crystal  symmetry  functional  result
tetragonal CoNi3Ge2  P4mm  PBEsol+DMFT  electronic specific heat coefficient 12.144 mJ/(mol K²)
CH10AlFN2O6P2  Cmcm  r2SCAN+rVV10  constant-volume heat capacity at 50 K 28 J/(mol K); constant-volume heat capacity at 100 K 87 J/(mol K); constant-volume heat capacity at 200 K 193 J/(mol K); constant-volume heat capacity at 298 K 260 J/(mol K); constant-volume heat capacity at 600 K 380 J/(mol K); constant-volume heat capacity at 1000 K 455 J/(mol K)
tetragonal La2PdPt4Zn3  P-4m2  r2SCAN  formation energy relative to the convex hull 76 meV atom⁻¹; E_coh 4.77 eV per atom; DOS at EF 0.42 per eV per atom; band-structure Sommerfeld coefficient γ_band 9.8 mJ/(mol K²); crystal density 11.78 g cm⁻³; ΔEf with SOC -0.836 eV per atom
V3Cr2Rh  P4/mmm  r2SCAN  formation energy relative to the convex hull 71 meV atom⁻¹; E_coh 4.58 eV per atom; DOS at EF 0.84 per eV per atom; band-structure Sommerfeld coefficient γ_band 11.82 mJ/(mol K²); crystal density 7.66 g cm⁻³